We ran r2SCANh on Ge2ON2 (space group C2/m) and found that its magnetic moment is 0.00 μB/atom. When Ir2WO6 (space group P321) is calculated with r2SCAN+U, the magnetic moment is 0.00 μB/atom.